Calculated properties

Task: estimate the r2SCAN result for As2CuO2Y2Zn (space group P-4m2, #115) (temperature: 600 K).
Answer: 3rd-order/2nd-order force ratio in percent for thermal displacements with classical statistics 25, Γ_4ph as a percentage of Γ_total for heat-carrying phonons 17 and off-diagonal contribution to lattice thermal conductivity in percent 8

Task: estimate the HISS+SOC result for Ge2InTe3 (space group Immm, #71) (-1.5% (001) biaxial strain).
Answer: density of electronic states g(E) within roughly 0.2 eV on either side of the Fermi level 0.245 states/eV per atom

Q: What does r2SCAN+U give for MoO4P (space group Cmcm, #63) (temperature: 300 K)?
A: The frequency below which phonons contribute 50% of κ_L in 100 nm grains is 114 1/cm and the frequency below which phonons contribute 90% of κ_L in 100 nm grains is 234 1/cm.

Task: estimate the r2SCAN+rVV10 with HSE06 band edges result for MgAs4 (103) on a Cu3VS4 (110) substrate.
Answer: VBO (MgAs4 relative to Cu3VS4) 0.27 eV and CBO (MgAs4 relative to Cu3VS4) -0.33 eV

Task: estimate the r2SCAN+rVV10 with HSE06 band edges result for In vacancy in In7AlP8 (space group F-43m) (site 4a at 0 0 0) (remark: further charges may be stable).
Answer: transition level (+1/−3) above E_v 1.22 eV and transition level (+1/−3) below E_c 0.48 eV

Task: estimate the r2SCAN+rVV10 result for SbTeY (space group P4/nmm, #129).
Answer: mean Bader atomic volume of yttrium 16.2 Å³, mean Bader atomic volume of antimony 30.2 Å³ and mean Bader atomic volume of tellurium 37.4 Å³

Q: What does r2SCAN+U and HSE06 give for Ga2MnO8Te (space group Cmmm, #65)?
A: The high-frequency dielectric constant ε_∞ is 4.82, the lattice contribution to the static dielectric constant is 10.3, the index of refraction is 2.20, the optical birefringence is 0.334, the sub-bandgap reflectance is 0.140 and the electronic polarizability α_e is 16.4 Å³ per formula unit.

Q: What does r2SCAN give for Ca2Sb2O7 (space group Imma) (at 300 K)?
A: The heat-carrier mean free path (median) is 14 nm, the v_median of heat-carrying phonons is 3.6 km/s and the τ_median of heat-conducting phonons is 4.5 ps.

Task: estimate the r2SCAN result for AlAuMg (space group Pnma, #62).
Answer: reflectance (λ = 450 nm) 58 %, reflectance (λ = 550 nm) 57 %, reflectance (λ = 633 nm) 70 % and reflectance (λ = 650 nm) 72 %

Q: What does r2SCAN+rVV10 give for BaBiSn2 (space group Cmcm, #63)?
A: The color coordinate L* is 85, the a* is 0.00, the b* (CIELAB color) is 8 and the C*_ab is 8.

Q: What does r2SCAN+rVV10 give for BaNiPaSe4 (space group P21/m)?
A: The V_zz at the Ba nucleus is 5.97 ×10²¹ V/m², the EFG asymmetry (Ba) is 0.49, the absolute value of eQV_zz/h at the barium nucleus is 34.0 MHz, the highest-frequency Ba NQR line is 17.7 MHz, the V_zz at the Ni nucleus is -6.47 ×10²¹ V/m² and the EFG asymmetry (Ni) is 0.29.

Q: What does r2SCAN give for a random substitutional alloy of Mo0.75Cr2.25Ge (space group Pm-3n, #223)?
A: The mixing energy is 33.0 meV per atom, the enthalpic interaction parameter is 0.235 eV per shared site, the total spin moment per atom is 0.00 Bohr magnetons per atom, the density is 8.11 g/cm³ and the volume expansion relative to Vegard's rule is 0.5 %.

Task: estimate the LAK result for Al3Mo2 (space group I4/mmm, #139).
Answer: volume 15.7 Å3/atom

Task: estimate the LDA result for CaCl2Cs2I2 (space group I4/mmm, #139).
Answer: calculated band-gap energy 4.01 eV

Q: What does r2SCAN give for KO5S2Ti2Y2 (space group P4/mmm, #123)?
A: The bulk modulus divided by modulus of rigidity is 2.62, the speed of sound (longitudinal) is 5.69 km/s, the transverse speed of sound is 2.86 km/s, the average acoustic velocity is 3.21 km/s, the Θ_D is 371 K and the minimum lattice thermal conductivity is 0.96 W/m-K.

Task: estimate the r2SCAN result for Co4MnTa (space group F-43m, #216).
Answer: formation energy from the elements -0.15 eV atom⁻¹